First-principles data

Compound	Symmetry	Case	Theory	Remark	Result
ZnIn$_{2}$SeS$_{3}$	P1	-	r2SCAN and r2SCAN+rVV10	signs depend on the cell's orientation	electro-optic coefficient r$_{63}$ -3.62 pm/V; electro-optic coefficient r$_{52}$ -3.11 pm/V; electro-optic coefficient r$_{41}$ -3.09 pm/V; electro-optic coefficient r$_{43}$ -0.46 pm/V; electro-optic coefficient r$_{22}$ -0.38 pm/V; electro-optic coefficient r$_{62}$ -0.36 pm/V
Ag2GaAlO4	P-3m1	interstitial H	r2SCAN with HSE06 band edges	further charges may be stable	300 K emission peak width (FWHM) for capture of a VBM hole by the -1 charge state 0.40 eV
InSbS	Cm	-	r²SCAN	-	refractive index for light polarized at θ = 9° from z and φ = 180° from x 2.957; refractive index for light polarized along the b axis 3.262; refractive index for light polarized at θ = 81° from z and φ = 0° from x 3.448
lanthanum scandium oxide (La$_{4}$Sc$_{2}$O$_{9}$)	Cm	-	HSE	-	volume per atom 16.0 Å3/atom
cubic BaTiO3	Pm-3m	(100) surface	r2SCAN+rVV10	-	γ$_{surf}$ 1.36 J m-2
Li2ZrTeO6	R3	-	HSE	-	electronic dielectric constant 3.75; lowest optical phonon frequency ω$_{opt}$(Γ) 154 cm^-1; highest zone-centre vibrational frequency including the LO shift 853 cm^-1
Rh-Ir-Pd compound Rh$_{9}$Ir$_{2}$Pd	P4/mmm	-	r²SCAN	-	imaginary dielectric function ε$_{2}$ (interband only) at 3 eV 16; imaginary dielectric function ε$_{2}$ (interband only) at 5 eV 4.0
Ir2AuSi4	R-3m	-	r²SCAN	-	average Bader volume of Ir 22.5 Å3; average Bader volume of Au 21.9 Å3; average Bader volume of Si 11.4 Å3